Computed values

CsHoSiS₄ in P2₁2₁2₁, #19 by r2SCAN+rVV10 → u_rms(Si) along a at 298 K 0.098 Å, √⟨u_b²⟩ of Si at 298 K 0.096 Å, square root of the c-axis mean-square displacement (MSD) of Si at 298 K 0.106 Å, u_rms(S) along a at 298 K 0.111 Å, √⟨u_b²⟩ of S at 298 K 0.110 Å, square root of the c-axis mean-square displacement (MSD) of S at 298 K 0.113 Å
V5Ru3 in Cmmm by r2SCAN → C44 152 GPa, C55 94.5 GPa, C66 98.3 GPa
Ti4CSb2 in Pbam by r2SCAN → Drude plasma frequency 2.82 eV, rms band velocity at the Fermi level 2.81 ×10⁵ m/s, ρ·λ 18.7 ×10⁻¹⁶ Ω m², smallest principal plasma frequency 2.14 eV, maximum Drude plasma frequency 3.58 eV, resistivity scaling figure of merit ρλ for the best axis 11.3 ×10⁻¹⁶ Ω m²
Tl₂PaI₄Br₂ in C2/m, #12 by r2SCAN+rVV10 → average volume per atom 39.8 Å³/atom
AgCu₂TaS₄ in P-42m, #111, calculated at 300 K by r2SCAN → phononic part of the thermal conductivity 3.3 W/(m·K), lattice thermal conductivity without isotope scattering 3.3 W/(m·K), polycrystalline lattice thermal conductivity (100 nm grain size) 1.7 W/(m·K), lattice contribution to the thermal diffusivity 2.0 mm²/s, CV 1.64 MJ/(m³ K), specific-heat-weighted anharmonic phonon linewidth in percent of frequency 3.1
Y₂AlTe in Cmcm, #63 by r2SCAN+rVV10 → Vzz(Al) 0.82 ×10²¹ V/m², quadrupole asymmetry parameter for aluminum 0.90, absolute value of the nuclear quadrupole coupling constant of aluminum 2.91 MHz, highest Al NQR frequency 0.782 MHz, Vzz(Te) 2.30 ×10²¹ V/m², quadrupole asymmetry parameter for tellurium 0.71
Pb(111) on B-ended AlB2(10−14) (aluminium diboride structure) by r2SCAN+rVV10 → interfacial work of separation 1.18 J/m^2, work of adhesion (lesser of the work of separation and twice the metal surface energy) 0.93 J/m^2, wetting angle 0 degrees, interlayer distance at the interface 2.07 Å
TaMn in Pm-3m, #221 by r2SCAN → bulk elastic modulus 254 GPa
Cu₂Zn₀.₅Mn₀.₅SiS₄ in Pmn2₁, #31, randomly substituted solid solution by r2SCAN → mixing enthalpy 0.6 meV atom⁻¹, Ω (regular solution model) 0.018 eV per shared site, net spin moment ms 0.00 Bohr magnetons per atom, mass density 3.93 g/cc, unit-cell volume increase over the Vegard value 0.0 %
MoO₂ (100) [P2₁/c]/CaP (10-10) [P-62m], coincidence cell 2 by r2SCAN+rVV10 with HSE06 band edges (remark: this method failed a lab check: a barrier's change between two metals on one substrate) → n-type Schottky barrier height 0.883 eV, p-type Schottky barrier height 0.143 eV
CrPd6Pt2 in P-1 by r2SCAN → C11 294 GPa, C12 158 GPa, C13 140 GPa, C22 273 GPa, C23 159 GPa, C33 278 GPa
Hf₄CN₃ in Pm-3m, #221 by r2SCAN → (1/ρ)(dρ/dT) at room temperature 0.42 % per K, 77 K resistivity 1.8 μΩ cm, 8 nm wire resistivity at room temperature along the best of three axes 23 μΩ cm, current-weighted carrier mean free path ℓ (300 K) 6.3 nm, Drude lifetime τD at room temperature 5.9 fs, electronic thermal conductivity LσT at room temperature (Wiedemann–Franz) 50 W/(m·K)
Na₂CuF₄ in P2₁/c, #14, (010)-plane biaxial strain: -1.2% by HSE06 → magnetization M 0.14 Bohr magnetons per atom
clinoenstatite (MgSiO3) in P21/c, neutral Mg vacancy, site 4e at 0.24 0.01 0.46, Mg-rich by r2SCAN → formation enthalpy 9.79 eV
C₃H₁₀N₂O₂ in Pna2₁, #33 by r2SCAN+rVV10 → N 2p orbital occupancy per atom 3.7, VBM-referenced center of mass of the occupied N 2p partial DOS -5.60 eV
TiMnPd6 in P4/mmm, (112) surface, ending in TiMnPd6 over TiMnPd6 by r2SCAN → work function 4.71 eV
MoP₄O₁₂ in C2/c, #15 by r2SCAN+U → theoretical VBM–CBM gap 1.89 eV
LuGa(BO3)2 in R-3 by HSE06 with spin-orbit coupling where it matters, at 300 K → m*_DOS,e (HSE06) 0.60 m_e
Fe₉Al in P4/mmm, #123 by r2SCAN → average volume per atom 11.9 Å³/atom
AgSbS in Pmn2₁, #31 by r2SCAN → E_form -0.08 eV per atom
CaVO₂ in R-3m, #166 by r2SCAN+U (remark: without scattering by spins) → a-axis lattice thermal conductivity κ_lat at room temperature (r2SCAN+U, phonon BTE) 33.07 W/(m·K), lattice contribution to the thermal conductivity along b at room temperature (Peierls–Boltzmann equation, r2SCAN with a Hubbard U correction) 33.07 W/(m·K), c-axis lattice thermal conductivity at room temperature from the Boltzmann transport equation with r2SCAN+U 26.99 W/(m·K), largest principal value of the r2SCAN+U BTE lattice thermal conductivity tensor at room temperature 33.07 W/(m·K), average κL at room temperature without isotope scattering (r2SCAN+U, phonon BTE) 31.82 W/(m·K)
SnAs4S7 in P21/m by r2SCAN+rVV10 shifted to the HSE06 gap → long-wavelength refractive index 3.63, electronic contribution to the dielectric constant 13.2, index of refraction n for 589 nm light 4.19, birefringence Δn at long wavelengths 0.795, refractive-index anisotropy at 589 nm 1.419, direct absorption edge (α = 1 μm⁻¹) 0.78 eV
Ce₂Sc₂Si₂C in I4/mmm, #139 by r2SCAN → net magnetization 0.15 T, spin polarisation P(EF) 85 %
CsNiCl3-type caesium cadmium bromide, missing cadmium atom (v_Cd) by r2SCAN+rVV10 with HSE06 band edges (remark: further charges may be stable) → (2+/-) defect level above the top of the valence band 0.44 eV, (2+/-) defect level below the bottom of the conduction band 3.68 eV, (-/2-) defect level above the top of the valence band 1.87 eV, (-/2-) defect level below the bottom of the conduction band 2.25 eV
Ni₄Pt₄Cu in I4/mmm, #139 by r2SCAN → ε2^inter(0.5 eV) 126, ε2^inter(0.75 eV) 60, ε2^inter(1 eV) 44, ε2^inter(1.25 eV) 38, ε2^inter(1.5 eV) 32, ε2^inter(2 eV) 21
CoNiP₆ in C2/m, #12 by r2SCAN → ε2^inter(3 eV) 21, ε2^inter(5 eV) 14
huntite-type lanthanum iron borate by r2SCAN+U → Vzz(La) -7.72 ×10²¹ V/m², quadrupole asymmetry parameter for lanthanum 0.00, absolute value of the nuclear quadrupole coupling constant of lanthanum 38.5 MHz, highest La NQR frequency 8.24 MHz, Vzz(Fe) -1.34 ×10²¹ V/m², quadrupole asymmetry parameter for iron 0.67
Mg2Si in Fm-3m by r2SCANh → TO phonon wavenumber at the Brillouin zone centre 286 1/cm [experiment: zone-centre TO phonon 271 cm⁻¹ (300 K, dispersive Fourier reflection spectroscopy)]
MgZn₂O₃ in Cmc2₁, #36 by HSE06+BSE → index of refraction at 589 nm (excitons included) 2.036
Ba2AgCu2 in R-3m by PBEsol → basal-plane Drude plasma energy ħω_p 3.398 eV, c-axis Drude plasma frequency 2.371 eV, orientationally averaged ρλ figure of merit 22.44 10⁻¹⁶ Ω m², in-plane ρ0 × λ (⊥ c) 20.53 10⁻¹⁶ Ω m², bulk resistivity × MFP, c direction 27.59 10⁻¹⁶ Ω m²
Rb₂AlOHF₅ in P2, #3 by the Bethe-Salpeter equation for an X-ray absorption spectrum (on r2SCAN's bands) → BSE absorption cross-section at the first O K-edge peak 6.05 Mb
Cu₂CdSnSe₃S in Cm, #8 by r2SCAN → first-stage gravimetric selenium release capacity 15.7 %